Computed values

Calculations on Hf₃Mn₂Pd (P4/mmm) with r2SCAN meta-GGA yield a shortest Hf–Mn bond length of 2.67 Å and a shortest Hf–Pd bond length of 2.86 Å.
Calculations on In in place of Si at the interface of SiO2 on Si(110), abrupt model (1.59×10¹⁴ per cm²) with HSE06 hybrid DFT (remark: includes band bending; an idealized interface; this method failed its lab check) yield an electron potential energy step due to the dopant, SiO₂ side minus Si side of 0.15 eV.
With GGA-PBEsol, we obtain for LaCu₄In (F4̄3m) (-2% biaxial strain in the (001) plane) an energy relative to the unstrained structure of 5.610 meV/atom and a mean biaxial stress (tension positive) of -2.869 GPa.
Calculations on Rb₂KTaSe₄ (I4̄2m) with r²SCAN+rVV10 yield a 4p-projected electron count per Rb site in the occupied bands of 6.0, an occupied Rb 4p band center relative to the valence band maximum of -10.35 eV, a 3p-projected electron count per K site in the occupied bands of 6.0, an occupied K 3p band center relative to the valence band maximum of -13.24 eV, a 5d-projected electron count per Ta site in the occupied bands of 3.6 and a 4p-projected electron count per Se site in the occupied bands of 4.8.